Calculated properties

Compound, Method, Result
Au3Pd/Re(0001) under +0.8% strain at 90 °C, VASP (RPBE), d-band centre -3.54 eV; lowest exchange energy with the second layer 1.06 eV; M-CO stretch of atop CO 381 cm⁻¹; CO coverage 0.00 ML
Ir3Zn/Ir(111) under +2% strain at 250 °C, our DFT code (PBE), d-band centre -2.00 eV; lowest exchange energy with the second layer -0.43 eV; CO adsorption energy -2.15 eV; M-CO stretch of atop CO 514 cm⁻¹; C-O stretch of atop CO 2028 cm⁻¹
Pt/Pd/Rh(111) at −1% strain, our DFT code (PBE), d-band centre -2.47 eV; lowest exchange energy with the second layer 0.06 eV; height of OH above the scaling line 0.24 eV; overpotential of oxygen reduction 0.481 V; overpotential of hydrogen evolution 0.20 V
"Rh/Ir/Ru(0001) at −0.2% strain, 190 °C", VASP (RPBE), d-band centre -1.72 eV; lowest exchange energy with the second layer 0.09 eV; CO adsorption energy -1.70 eV; C-O stretch of atop CO 2042 cm⁻¹
Rh3Au/Pd(111) under −1% strain at 200 °C, our DFT code (PBE), d-band centre -1.64 eV; lowest exchange energy with the second layer -0.36 eV; C-O stretch of atop CO 2037 cm⁻¹; desorption temperature 635 K; CO coverage 0.55 ML
Au3Pt/Pd/Ag(111) at 150 °C, our DFT code (PBE), d-band centre -2.93 eV; lowest exchange energy with the second layer -0.05 eV; CO adsorption energy -2.11 eV; M-CO stretch of atop CO 511 cm⁻¹; C-O stretch of atop CO 2059 cm⁻¹